monoclinic La₄Te₃S₄ [C2/m, No. 12] by r2SCAN with spin–orbit coupling -> intrinsic σ/τ along the most conductive axis at 900 K 0.00040 ×10¹⁸ per Ω m s, σ2/τ (undoped, 900 K) 3.2e-05 ×10¹⁸ per Ω m s, σ/τ (no doping, third principal direction, T = 900 K) 1.3e-05 ×10¹⁸ per Ω m s
tetragonal WGe₂ [I4/mmm, No. 139] by HSE06 with spin–orbit coupling -> conductivity-to-relaxation-time ratio (undoped, a direction, 300 K) 130 ×10¹⁸ per Ω m s, conductivity-to-relaxation-time ratio (undoped, a direction, 600 K) 130 ×10¹⁸ per Ω m s, conductivity-to-relaxation-time ratio (undoped, a direction, 900 K) 140 ×10¹⁸ per Ω m s, relaxation-time-normalized electrical conductivity of the undoped crystal parallel to the c axis at room temperature 170 ×10¹⁸ per Ω m s, relaxation-time-normalized electrical conductivity of the undoped crystal parallel to the c axis at 600 K 180 ×10¹⁸ per Ω m s, relaxation-time-normalized electrical conductivity of the undoped crystal parallel to the c axis at 900 K 200 ×10¹⁸ per Ω m s